We ran r2SCAN on Ru2HfAl (space group Fm-3m) and found that its unit cell volume (Z = 4) is 241.8 Å³ and its volume per atom is 15.11 Å³.
We ran PBEsol on ordered NaBr₀.₅I₀.₅ (space group R3̄m) and found that its unit-cell volume (hexagonal axes) is 350.5 Å³ and its number of atoms in the cell is 12.
When EuGdCuO₄ (space group I4mm) is calculated with r2SCAN, the unit cell volume (Z = 2) is 179.5 Å³.
When Eu2O2(SO4) (space group C2/c) is calculated with LDA, the volume of the conventional unit cell (36 atoms) is 423.4 Å³.
We ran r2SCAN on Sc₂BiO (space group P4/nmm) and found that its unit cell volume (8 atoms) is 149.9 Å³.
When BaPbTe₂ (space group R3̄m) is calculated with PBEsol, the conventional cell volume (hexagonal axes) is 451.2 Å³ and the number of formula units Z is 3.
We ran r2SCAN on K₂TaBr₆ (space group Fm3̄m) and found that its cell volume V (Z = 4) is 1149 Å³.
When Hg5Cu3 (space group P4/mmm) is calculated with MACE-MPA-0 (machine-learned potential), the unit cell volume (Z = 1) is 150.5 Å³.
We ran r2SCAN on Ag3PS4 (space group Cm) and found that its volume of the unit cell (Z = 2) is 343.4 Å³.
We ran HSE06 on ErAgW₂O₈ (space group C2/m) and found that its volume of the unit cell is 605.3 Å³ and its number of atoms in the cell is 48.
We ran MACE-MPA-0 (machine-learned potential) on TiNb₂N₃ (space group P3̄m1) and found that its cell volume (Z = 1) is 62.69 Å³ and its volume per atom is 10.45 Å³.
When Hf₂Co₁₂P₇ (space group P6̄) is calculated with PBEsol, the unit-cell volume is 233.5 Å³ and the number of formula units Z is 1.